| Formula | Theory | γ$_{int}$ [J m-2] |
|---|---|---|
| Pt7Cu on AlGaAs2(001) | DFT (r2SCAN) | -0.69 |
| Zr$_{2}$Pd deposited on CdZnTe$_{2}$ (110) | DFT (r2SCAN) | 0.26 |
| ScB2 on InAs(001) | DFT (r2SCAN) | 0.91 |
| CrB deposited on Ga$_{2}$AsP (001) | DFT (r2SCAN) | 2.25 |
| Rh deposited on ZnSe (110) | DFT (r2SCAN) | 1.27 |
| Os on InAs(110) | DFT (r2SCAN) | 1.76 |
| LaCu$_{2}$ deposited on β-Ga$_{2}$O$_{3}$ (100) | DFT (r2SCAN) | -2.86 |
| NiGa deposited on InGaAs$_{2}$ (001) | DFT (r2SCAN) | 0.878 |
| Y2In on ZnO(0001) | DFT (r2SCAN) | -7.22 |
| Cr$_{3}$Ge deposited on GaN (000-1) | DFT (r2SCAN) | 2.94 |